Computed values

CsHg2TlTe4 (space group I222) by TM -> CBM effective mass 0.29 m_0
Al1 In1 N2 (space group P3m1) by HSE06 -> calculated Eg (direct) 2.095 eV; vs expt.: Al0.5In0.5N (alloy, wurtzite, P63mc): optical gap = 2.56 eV (film, sputtered on sapphire, degenerate n-type 10^20-10^21 cm-3, Burstein-Moss shifted)